Computed values

compound  theory  work per unit area to separate the interface into two free surfaces [J m⁻²]  shortest distance across the interface [Å]  potential step due to the interface dipole [eV]
F-43m InAs(110) on Fm-3m PbSe(110), fit 3  r2SCAN+rVV10  0.537  2.43  0.541